| formula | space group | functional | result |
|---|---|---|---|
| IrFe2Ni | P4/mmm | SevenNet-l3i5 (machine-learned potential) | unit cell volume (4 atoms) 50.09 Å³ |
| AlIn2Se2S2 | C2/m | mBEEF | cell volume V 313.1 Å³; number of atoms in the cell 14; volume per atom 22.37 Å³ |